When TbTh2Si2 [P4/mbm] is calculated with r²SCAN, the density is 8.93 g/cc, the energy relative to the most stable decomposition products is -1 meV atom⁻¹ and the total DOS at the Fermi energy is 0.69 per eV per atom.

We ran r²SCAN on YAgTeS [#4] and found that its density is 5.75 g/cc, its energy relative to the most stable decomposition products is 93 meV atom⁻¹ and its cohesive energy per atom is 4.35 eV per atom.

When ZrRuF8 (zirconium ruthenium fluoride) [#66] is calculated with r2SCAN+rVV10, the density is 4.10 g/cc, the energy relative to the most stable decomposition products is 37 meV atom⁻¹ and the cohesive energy per atom is 4.96 eV per atom.

When amorphous W51Y20Zr17Al12 is calculated with r²SCAN (remark: a learned potential made the glass), the density is 10.6 g/cc.

We ran r²SCAN on Y2Zn2TaN5 [Cm] and found that its density is 7.09 g/cc, its energy relative to the most stable decomposition products is 62 meV atom⁻¹ and its cohesive energy per atom is 5.44 eV per atom.

When monoclinic CoGeO3 is calculated with r²SCAN, the density is 5.43 g/cc, the energy relative to the most stable decomposition products is 30 meV atom⁻¹ and the cohesive energy per atom is 4.96 eV per atom.

We ran r²SCAN on Sc3MgC2 (scandium magnesium carbide) [#194] and found that its density is 2.84 g/cc, its energy relative to the most stable decomposition products is 24 meV atom⁻¹, its cohesive energy per atom is 5.34 eV per atom and its total DOS at the Fermi energy is 0.27 per eV per atom.

We ran r2SCAN+rVV10 on amorphous 25Al2O3-38.7MgO-36.2SiO2 (mol%) (remark: a learned potential made the glass) and found that its density is 2.90 g/cc.

When Ba7EuZr2Ti6O24 [R3m] is calculated with HSEsol, the density is 6.33 g/cc and the energy relative to the most stable decomposition products is 8 meV atom⁻¹.

We ran r2SCAN+rVV10 on TiMnAuP (titanium manganese gold phosphide) [#38] and found that its density is 8.64 g/cc, its energy relative to the most stable decomposition products is 275 meV atom⁻¹, its cohesive energy per atom is 4.51 eV per atom and its total DOS at the Fermi energy is 0.41 per eV per atom.

We ran r²SCAN on Mn3AlB4 (manganese aluminum boride) [#47] and found that its density is 5.47 g/cc, its energy relative to the most stable decomposition products is -9 meV atom⁻¹, its cohesive energy per atom is 5.14 eV per atom and its total DOS at the Fermi energy is 0.31 per eV per atom.

We ran r²SCAN on CsKS2 (cesium potassium sulfide) [#189] and found that its density is 2.737 g/cc, its mean NN distance is 2.723 Å, its lattice parameter along the a axis is 8.761 Å, its lattice constant c is 6.465 Å, its avg. distance from K to its 6 NNs is 3.299 Å and its avg. distance from Cs to its 6 NNs is 3.490 Å.